Cs₂CuRhF₆ (Fm-3m) | PET-MAD-S 1.6 (machine-learned potential) | unit cell volume 622.6 Å³ | number of formula units Z 4
Na₂HCl (P4/mbm) | GGA-PBE | unit-cell volume 151.4 Å³ | number of atoms in the cell 8 | volume per atom 18.93 Å³